{"formula": "Al2 Ga1 Sc4 Zn1", "sg": "R3̄m", "xc": "r2SCAN", "Sc 3d projected DOS at the Fermi level (states/eV per Sc atom)": 0.66, "Zn 3d projected DOS at the Fermi level (states/eV per Zn atom)": 0.012, "Ga 4s projected DOS at the Fermi level (states/eV per Ga atom)": 0.019, "Ga 4p projected DOS at the Fermi level (states/eV per Ga atom)": 0.16, "Al 3p projected DOS at the Fermi level (states/eV per Al atom)": 0.12}
{"formula": "BaPtGe", "sg": "Pnma", "xc": "r2SCAN", "Ba 5d projected DOS at the Fermi level (states/eV per Ba atom)": 0.17, "Pt 5d projected DOS at the Fermi level (states/eV per Pt atom)": 0.14, "Ge 4s projected DOS at the Fermi level (states/eV per Ge atom)": 0.014, "Ge 4p projected DOS at the Fermi level (states/eV per Ge atom)": 0.30}
{"formula": "Ge1 Pd3 Si2 Ti3", "sg": "P6̄2m", "xc": "r2SCAN", "Ti 3d projected DOS at the Fermi level (states/eV per Ti atom)": 1.07, "Pd 4d projected DOS at the Fermi level (states/eV per Pd atom)": 0.25, "Ge 4s projected DOS at the Fermi level (states/eV per Ge atom)": 0.007, "Ge 4p projected DOS at the Fermi level (states/eV per Ge atom)": 0.40, "Si 3p projected DOS at the Fermi level (states/eV per Si atom)": 0.12}
{"formula": "Zr2VAu", "sg": "P4/mmm", "xc": "r2SCAN", "Zr 4d projected DOS at the Fermi level (states/eV per Zr atom)": 0.82, "V 3d projected DOS at the Fermi level (states/eV per V atom)": 0.58, "Au 5d projected DOS at the Fermi level (states/eV per Au atom)": 0.12}
{"formula": "Co2 Ir1", "sg": "P6/mmm", "xc": "r2SCAN", "Co 3d projected DOS at the Fermi level (states/eV per Co atom)": 0.54, "Ir 5d projected DOS at the Fermi level (states/eV per Ir atom)": 0.54}
{"formula": "Ga2 Sc1 Zr2", "sg": "P4/mbm", "xc": "r2SCAN", "Sc 3d projected DOS at the Fermi level (states/eV per Sc atom)": 1.33, "Zr 4d projected DOS at the Fermi level (states/eV per Zr atom)": 1.03, "Ga 4s projected DOS at the Fermi level (states/eV per Ga atom)": 0.005, "Ga 4p projected DOS at the Fermi level (states/eV per Ga atom)": 0.15}
{"formula": "Au6 Ga2 Mn1", "sg": "C2/c", "xc": "r2SCAN", "Mn 3d projected DOS at the Fermi level (states/eV per Mn atom)": 0.27, "Au 5d projected DOS at the Fermi level (states/eV per Au atom)": 0.082, "Ga 4s projected DOS at the Fermi level (states/eV per Ga atom)": 0.13, "Ga 4p projected DOS at the Fermi level (states/eV per Ga atom)": 0.36}
{"formula": "As2 Cu2 K1 Li2", "sg": "R3̄m", "xc": "r2SCAN", "Cu 3d projected DOS at the Fermi level (states/eV per Cu atom)": 0.14, "As 4s projected DOS at the Fermi level (states/eV per As atom)": 0.014, "As 4p projected DOS at the Fermi level (states/eV per As atom)": 0.34}
{"formula": "Ca3 Mg2 Pt3", "sg": "P6₃/mcm", "xc": "r2SCAN", "Ca 3d projected DOS at the Fermi level (states/eV per Ca atom)": 0.24, "Pt 5d projected DOS at the Fermi level (states/eV per Pt atom)": 0.12}
{"formula": "Sr6PdAu2N", "sg": "P21/c", "xc": "r2SCAN", "Sr 4d projected DOS at the Fermi level (states/eV per Sr atom)": 0.63, "Pd 4d projected DOS at the Fermi level (states/eV per Pd atom)": 0.055, "Au 5d projected DOS at the Fermi level (states/eV per Au atom)": 0.034, "N 2p projected DOS at the Fermi level (states/eV per N atom)": 0.28}
{"formula": "As1 Cu1 Ge1 Zr1", "sg": "P4/nmm", "xc": "r2SCAN", "Zr 4d projected DOS at the Fermi level (states/eV per Zr atom)": 0.27, "Cu 3d projected DOS at the Fermi level (states/eV per Cu atom)": 0.032, "Ge 4s projected DOS at the Fermi level (states/eV per Ge atom)": 0.019, "Ge 4p projected DOS at the Fermi level (states/eV per Ge atom)": 0.10, "As 4s projected DOS at the Fermi level (states/eV per As atom)": 0.003, "As 4p projected DOS at the Fermi level (states/eV per As atom)": 0.077}
{"formula": "LaIn", "sg": "Pmma", "xc": "r2SCAN", "La 5d projected DOS at the Fermi level (states/eV per La atom)": 0.54, "La 4f projected DOS at the Fermi level (states/eV per La atom)": 0.039, "In 5s projected DOS at the Fermi level (states/eV per In atom)": 0.012, "In 5p projected DOS at the Fermi level (states/eV per In atom)": 0.11}
{"formula": "Y4CP", "sg": "C2/c", "xc": "r2SCAN+rVV10", "Y 4d projected DOS at the Fermi level (states/eV per Y atom)": 0.71, "C 2p projected DOS at the Fermi level (states/eV per C atom)": 0.073, "P 3p projected DOS at the Fermi level (states/eV per P atom)": 0.044}
{"formula": "MnPd4Te", "sg": "C2/m", "xc": "r2SCAN", "Mn 3d projected DOS at the Fermi level (states/eV per Mn atom)": 0.20, "Pd 4d projected DOS at the Fermi level (states/eV per Pd atom)": 0.24, "Te 5s projected DOS at the Fermi level (states/eV per Te atom)": 0.071, "Te 5p projected DOS at the Fermi level (states/eV per Te atom)": 0.43}
{"formula": "Cu2 Ga1 S4 Sr1", "sg": "I4̄2m", "xc": "r2SCAN", "Sr 4d projected DOS at the Fermi level (states/eV per Sr atom)": 0.033, "Cu 3d projected DOS at the Fermi level (states/eV per Cu atom)": 0.53, "Ga 4s projected DOS at the Fermi level (states/eV per Ga atom)": 0.005, "Ga 4p projected DOS at the Fermi level (states/eV per Ga atom)": 0.034, "S 3p projected DOS at the Fermi level (states/eV per S atom)": 0.30}
{"formula": "ScCu4P2", "sg": "R-3m", "xc": "r2SCAN", "Sc 3d projected DOS at the Fermi level (states/eV per Sc atom)": 0.50, "Cu 3d projected DOS at the Fermi level (states/eV per Cu atom)": 0.040, "P 3p projected DOS at the Fermi level (states/eV per P atom)": 0.10}
{"formula": "HfNb2Pd9", "sg": "I4/mmm", "xc": "r2SCAN", "Hf 5d projected DOS at the Fermi level (states/eV per Hf atom)": 0.47, "Nb 4d projected DOS at the Fermi level (states/eV per Nb atom)": 0.83, "Pd 4d projected DOS at the Fermi level (states/eV per Pd atom)": 0.14}
{"formula": "Cu4 Mg1 Zn2", "sg": "I4/mmm", "xc": "r2SCAN", "Cu 3d projected DOS at the Fermi level (states/eV per Cu atom)": 0.079, "Zn 3d projected DOS at the Fermi level (states/eV per Zn atom)": 0.008}
{"formula": "Ga3 Sn1 Ti12", "sg": "Pmmm", "xc": "r2SCAN", "Ti 3d projected DOS at the Fermi level (states/eV per Ti atom)": 1.17, "Ga 4s projected DOS at the Fermi level (states/eV per Ga atom)": 0.018, "Ga 4p projected DOS at the Fermi level (states/eV per Ga atom)": 0.26, "Sn 5s projected DOS at the Fermi level (states/eV per Sn atom)": 0.016, "Sn 5p projected DOS at the Fermi level (states/eV per Sn atom)": 0.25}
{"formula": "Ga1 Mn1 Zn2", "sg": "P4/mmm", "xc": "r2SCAN", "Mn 3d projected DOS at the Fermi level (states/eV per Mn atom)": 0.59, "Zn 3d projected DOS at the Fermi level (states/eV per Zn atom)": 0.009, "Ga 4s projected DOS at the Fermi level (states/eV per Ga atom)": 0.061, "Ga 4p projected DOS at the Fermi level (states/eV per Ga atom)": 0.25}
{"formula": "Sc13Co2", "sg": "P-1", "xc": "r2SCAN", "Sc 3d projected DOS at the Fermi level (states/eV per Sc atom)": 0.85, "Co 3d projected DOS at the Fermi level (states/eV per Co atom)": 0.34}
{"formula": "Er2 In1 Ru1", "sg": "P4/mmm", "xc": "r2SCAN", "Er 5d projected DOS at the Fermi level (states/eV per Er atom)": 0.31, "Ru 4d projected DOS at the Fermi level (states/eV per Ru atom)": 0.30, "In 5s projected DOS at the Fermi level (states/eV per In atom)": 0.020, "In 5p projected DOS at the Fermi level (states/eV per In atom)": 0.36}
{"formula": "Ir3Ge7", "sg": "Im-3m", "xc": "r2SCAN", "Ir 5d projected DOS at the Fermi level (states/eV per Ir atom)": 0.042, "Ge 4s projected DOS at the Fermi level (states/eV per Ge atom)": 0.014, "Ge 4p projected DOS at the Fermi level (states/eV per Ge atom)": 0.056}
{"formula": "Nb6 Si5", "sg": "Ibam", "xc": "r2SCAN", "Nb 4d projected DOS at the Fermi level (states/eV per Nb atom)": 0.78, "Si 3p projected DOS at the Fermi level (states/eV per Si atom)": 0.11}